Calculated properties

According to r²SCAN, spinel MnIn2O4 (temperature: 300) has a four-phonon contribution to the total scattering rate of heat-carrying phonons at 300 K (BTE, r2SCAN) of 4.6 % and a phonon mean free path at 50% cumulative lattice thermal conductivity at 300 K (BTE, r2SCAN) of 192.7 nm.

According to r²SCAN, B6 Cs4 Sb11 in F23 (temperature: 300) has a four-phonon contribution to the total scattering rate of heat-carrying phonons at 300 K (BTE, r2SCAN) of 8.0 % and a phonon mean free path at 50% cumulative lattice thermal conductivity at 300 K (BTE, r2SCAN) of 20.7 nm.